First-principles data

Formula; Symmetry; Functional; E_form [eV atom⁻¹]
Gd3Lu4ScH8O8; P-4m2, No. 115; DFT-r2SCAN; -2.4